DFT results

Q: What does r2SCAN+rVV10 give for ScAl₄Bi₄ (P1, triclinic)?
A: The volume is 25.3 Å³/atom.

Q: What does r²SCAN give for V₄ZnC₂As (P6̄m2, hexagonal)?
A: The shear modulus is 120 GPa, the Young's modulus is 296 GPa, the Poisson ratio is 0.23, the density is 6.45 g/cm³, the hydrostatic bulk modulus is 182 GPa and the universal anisotropy index is 0.14.

Q: What does r2SCAN+rVV10 give for barium hexafluorostannate (BaSnF₆) (R3̄m, rhombohedral)?
A: The density is 5.18 g/cm³, the energy above competing phases is 10 meV/atom and the cohesive energy is 4.79 eV/atom.

Q: What does r²SCAN give for the (100) surface of Ti3Ru6AlSi2 (Immm)?
A: The work function is 4.65 eV.

Task: estimate the r2SCAN with HSE06 band edges result for Nb_Ti in potassium metatitanate (K₂TiO₃) (Cmcm, orthorhombic) (remark: further charges may be stable).
Answer: unpaired electrons (charge +1) 0.00 and unpaired electrons (charge 0) 1

Q: What does r²SCAN give for SrLaAlO4 (I4mm)?
A: The mean Bader charge (Sr) is 1.57 e, the mean Bader charge (La) is 2.10 e, the mean Bader charge (Al) is 2.58 e and the mean Bader charge (O) is -1.56 e.

Q: What does r²SCAN give for BaMg₅Cu₂ (Immm, orthorhombic) (remark: metallic, and in good metals electrons carry most of the heat)?
A: The bulk over shear modulus is 2.32, the longitudinal sound speed is 4.19 km/s, the transverse sound speed is 2.19 km/s, the mean sound speed is 2.45 km/s, the Debye temperature is 254 K and the minimum lattice thermal conductivity is 0.58 W/(m K).

Q: What does r²SCAN give for the CsCl-type HfPd (111) surface?
A: The surface energy is 1.76 J/m2.

Q: What does r²SCAN give for CaRh₃B₂ (P6/mmm, hexagonal)?
A: The plasma frequency is 3.82 eV, the rms Fermi velocity is 6.49 ×10⁵ m/s, the resistivity times mean free path is 22.7 ×10⁻¹⁶ Ω m², the lowest plasma frequency is 3.42 eV, the highest plasma frequency is 4.51 eV and the resistivity times mean free path along best axis is 16.6 ×10⁻¹⁶ Ω m².

Task: estimate the r2SCAN+U and HSE06 result for SrMgCoF₆ (P3̄1c, trigonal).
Answer: electronic permittivity 2.03, ionic permittivity 4.16, refractive index 1.43, birefringence 0.014, reflectance below the gap 0.031 and electronic polarisability 7.70 Å³ per formula unit

Q: What does r²SCAN give for Nb₂Cr (I4/mmm, tetragonal)?
A: The mean Bader basin volume (Nb) is 16.8 Å³ and the mean Bader basin volume (Cr) is 14.1 Å³.

Task: estimate the r²SCAN result for LaYbSn (I4/mmm, tetragonal).
Answer: states at the Fermi level 0.38 per eV per atom

Q: What does r2SCAN+rVV10 give for C₁₅H₁₀Br₄N₂ (P1̄, triclinic)?
A: The distance to the next valence band is 0.04 eV.

Q: What does r²SCAN give for Ga₆Al (P4/nbm, tetragonal)?
A: The interband ε2 (0.5 eV) is 191, the interband ε2 (0.75 eV) is 110, the interband ε2 (1 eV) is 85, the interband ε2 (1.25 eV) is 80, the interband ε2 (1.5 eV) is 69 and the interband ε2 (2 eV) is 33.

Q: What does r2SCAN+rVV10 give for Na₂Mg₂SbAs (P4/nmm, tetragonal) (2 + 2 superlattice)?
A: The hole mass (harmonic mean over directions) is 0.461 m_e.

Task: estimate the GGA-PBEsol result for Ca₂Al₃ (Immm, orthorhombic).
Answer: formation energy -0.23 eV/atom